DFT results

Crystal; Symmetry; Method; Result
Heusler AlCu2Ti; -; r2SCAN; cell volume V (Z = 4) 213.9 Å³
AlPd2; #139; r2SCAN; cell volume V (Z = 2) 86.04 Å³
Hg3TlSe2; #12; r2SCAN+rVV10; "cell volume V 660.5 Å³; number of formula units Z 4"
Pd4NbTi; #47; PBEsol; "cell volume V 90.06 Å³; number of atoms in the cell 6"
Sn3Si2Ge3; #8; r2SCAN; cell volume V (16 atoms) 424.0 Å³
SnZnBa2; #225; MS1; "cell volume V 582.8 Å³; number of atoms in the cell 16; volume per atom 36.43 Å³"
TiLiO2; #123; LAK; "cell volume V 35.40 Å³; number of formula units Z 1"
BaAg2GaGe; I4mm; PBEsol; cell volume V (Z = 2) 222.9 Å³